First-principles data

formula	functional	remark	result
Ga0.125Al0.875As/Cd0.4375Zn0.5625S (substrate: Ge(110))	HSE06 + SOC	-	hole barrier from the first layer into the second 1.16 eV; calculated first layer's gap 1.96 eV; calculated second layer's gap 2.56 eV
Ge0.96875Si0.03125/ZnTe0.625S0.375 (substrate: In0.125Ga0.875As(110))	HSE06 + SOC	-	hole barrier from the first layer into the second 0.924 eV; calculated first layer's gap 0.546 eV; calculated second layer's gap 1.92 eV
β-Ga2O3/β-In0.25Al0.75GaO3 (substrate: β-Ga2O3(−201))	a dielectric-dependent hybrid + SOC	this method failed a lab check: barrier for holes	hole barrier from the first layer into the second -0.067 eV
Ge/Si0.65625Ge0.25Sn0.09375 (substrate: Ge(001))	HSE06 + SOC	-	hole barrier from the first layer into the second 0.318 eV; calculated first layer's gap 0.716 eV; calculated second layer's gap 0.665 eV
Ag0.5K0.5NbO3/Pb0.5Sr0.5TiO3 (substrate: SrTiO3(001))	a dielectric-dependent hybrid + SOC	-	hole barrier from the first layer into the second -0.578 eV; calculated first layer's gap 2.588 eV; calculated second layer's gap 2.535 eV
AlAs0.625P0.375/In0.4375Al0.5625P on GaAs(001)	HSE06 + SOC	-	hole barrier from the first layer into the second 0.133 eV; calculated first layer's gap 1.935 eV; calculated second layer's gap 2.177 eV
NaNb0.5Ta0.5O3/K0.5Na0.5Ta0.75Nb0.25O3 (substrate: SrTiO3(001))	a dielectric-dependent hybrid + SOC	-	hole barrier from the first layer into the second -0.121 eV; calculated first layer's gap 3.915 eV; calculated second layer's gap 3.713 eV
Cd0.25Mg0.75S0.8125Se0.1875/Al0.625In0.375P (substrate: GaAs0.8125P0.1875(110))	HSE06 + SOC	-	hole barrier from the first layer into the second -1.24 eV; calculated first layer's gap 3.44 eV; calculated second layer's gap 2.18 eV
Na0.5K0.5TaO3/CaHfO3 (substrate: Na0.5K0.5TaO3(001))	a dielectric-dependent hybrid + SOC	-	hole barrier from the first layer into the second 0.114 eV; calculated first layer's gap 3.95 eV; calculated second layer's gap 6.72 eV